Computed values

DFT-HSE06 run on Au3AgTa4Zr4 (I4mm, No. 107) finished: cell volume V (Z = 2) = 460.5 Å³
HSE12s run on PdNb2Si2 (Immm, No. 71) finished: cell volume = 149.9 Å³, number of atoms in the cell = 10
LDA+U run on GaTi4C2Se (P-6m2, No. 187) finished: conventional cell volume (8 atoms) = 106.9 Å³
MACE-MPA-0 (machine-learned potential) run on VZrN2 (P4/mmm, No. 123) (remark: not the ground state) finished: unit cell volume (Z = 1) = 43.04 Å³
DFT-r2SCAN run on Ti2InLiO6 (R32, No. 155) finished: volume of the conventional unit cell (hexagonal axes) = 316.2 Å³, number of formula units Z = 3, volume per atom = 10.54 Å³
DFT-PBEsol run on Ru3Ta (Pmm2, No. 25) finished: volume of the unit cell = 57.44 Å³, number of formula units Z = 1
DFT-r2SCAN run on BeSrSbH (P3m1, No. 156) finished: volume of the conventional unit cell (4 atoms) = 76.69 Å³
DFT-PBEsol run on SrZrV2O8 (P-3m1) finished: volume of the conventional unit cell (Z = 1) = 186.0 Å³
WC run on GaAl3N4 (Pmm2) finished: volume of the unit cell (8 atoms) = 82.03 Å³, volume per atom = 10.25 Å³
DFT-r2SCAN run on Ir2SrP2 (P3221, No. 154) finished: cell volume = 278.8 Å³, number of formula units Z = 3, volume per atom = 18.59 Å³
PET-OMat-S (machine-learned potential) run on PdNiTi4 (Cmmm, No. 65) finished: unit-cell volume (12 atoms) = 185.1 Å³
DFT-PBEsol run on UCs2Br6 (Fm-3m, No. 225) finished: unit cell volume = 1332 Å³, number of atoms in the cell = 36
SevenNet-l3i5 (machine-learned potential) run on PNbO4 (Cmcm, No. 63) (remark: doubtful: it relaxed to a cell whose proportions differ from the given one's by over 8%) finished: unit cell volume = 454.3 Å³, number of formula units Z = 4, volume per atom = 18.93 Å³
rVV10 run on Zr2HfSe6 (P-31m, No. 162) finished: unit-cell volume (9 atoms) = 233.5 Å³
OFR2 run on CdPdSr2 (P4/mmm, No. 123) finished: cell volume (4 atoms) = 112.3 Å³, volume per atom = 28.07 Å³
rVV10 run on Nb2MoS6 (R-3, No. 148) finished: volume of the unit cell (hexagonal axes, 27 atoms) = 521.6 Å³
DFT-PBEsol run on In3Pt2 (P-3m1, No. 164) finished: unit cell volume = 99.07 Å³, number of formula units Z = 1
BEEF-vdW run on Ir2CoMgB (P4/mmm, No. 123) finished: conventional cell volume (5 atoms) = 65.93 Å³
PET-MAD-S 1.6 (machine-learned potential) run on SnHgCu2S3Te (Cm, No. 8) finished: conventional cell volume = 373.8 Å³, number of formula units Z = 2
DFT-HSE06 run on SnIn6Sr2 (P-3m1, No. 164) finished: volume of the unit cell = 260.4 Å³, number of formula units Z = 1, volume per atom = 28.94 Å³
BEEF-vdW run on GeTa3C3Sn (Amm2, No. 38) finished: unit cell volume (16 atoms) = 276.8 Å³
DFT-r2SCAN run on Sr3Ni4Zn2 (C2/m) finished: cell volume = 369.4 Å³, number of atoms in the cell = 18
DFT-r2SCAN run on SnAu3Ag (Cmcm, No. 63) finished: conventional cell volume = 380.0 Å³, number of atoms in the cell = 20
PBE+U run on W2FeRbO8 (P-3m1, No. 164) finished: volume of the unit cell (12 atoms) = 228.0 Å³, volume per atom = 19.00 Å³
rev-vdW-DF2 run on SnMgO2 (P4mm, No. 99) finished: conventional cell volume = 210.7 Å³, number of formula units Z = 3
r²SCAN+rVV10 run on MgHgSb2 (P21/c) finished: volume of the unit cell (16 atoms) = 455.8 Å³
r²SCAN+rVV10 run on InTlCs4Sb4 (Pnma, No. 62) finished: unit cell volume = 1773 Å³, number of atoms in the cell = 40
DFT-r2SCAN run on 2H-LiTaSe2 (P63/mmc) finished: unit cell volume = 144.8 Å³, number of formula units Z = 2
AM05 run on AlB3P4 (P-43m, No. 215) finished: conventional cell volume = 111.1 Å³, number of atoms in the cell = 8
DFT-r2SCAN run on PdCuAg2 (Pmma) finished: volume of the unit cell = 122.2 Å³, number of formula units Z = 2, volume per atom = 15.27 Å³
r²SCAN+rVV10 run on Ru2P2Se (P21, No. 4) finished: unit cell volume = 1219 Å³, number of formula units Z = 16, volume per atom = 15.24 Å³
DFT (LDA) run on MgSO4 (Pmn21, No. 31) finished: volume of the conventional unit cell (Z = 2) = 123.2 Å³